According to RPBE, Pt/Ir/Ru(0001) (ε = −2%, T = 150 °C) has a d-band centre position Ed of -2.73 eV, a lowest swap energy with the first subsurface layer of 0.75 eV and an E_ads,CO of -0.799 eV.
According to VASP (RPBE), Pd/Ir(111) (ε = −1%) has a d-band centre position Ed of -2.06 eV, a lowest swap energy with the first subsurface layer of 0.57 eV, an OH scaling-relation residual of 0.07 eV, an ORR overpotential η_ORR of 0.666 V and a hydrogen evolution overpotential of 0.01 V.
According to our DFT code (PBE), the Pd/Pt/Au(111) surface (T = 200 °C) has a d-band centre position Ed of -1.68 eV, a lowest swap energy with the first subsurface layer of -0.07 eV, a metal–adsorbate stretching frequency of CO adsorbed atop of 482 cm⁻¹ and a desorption temperature of 630 K.
At the VASP (RPBE) level, Pt₃Sn/Re(0001) under +1.2% strain at 150 °C shows a d-band centre position Ed of -2.55 eV, a lowest swap energy with the first subsurface layer of 1.08 eV, an E_ads,CO of -0.732 eV and a metal–adsorbate stretching frequency of CO adsorbed atop of 433 cm⁻¹.
According to RPBE, −0.3% strained Au/Ir/Pd(111) has a d-band centre position Ed of -3.58 eV, a lowest swap energy with the first subsurface layer of 0.74 eV and an electrode potential for dissolution of 1.61 V.